DFT-r2SCAN gives boron replacing silicon at the interface between NiSi₂(001) and Si(001) (0.84 × 10¹⁴ atoms per square centimeter) (remark: a nearly equal site gives another shift; the reference site may not be converged; an idealized interface; this method failed its lab check) a ΔE_seg (bulk Si → interface) of -0.54 eV and a segregation energy from bulk NiSi₂ of -1.13 eV.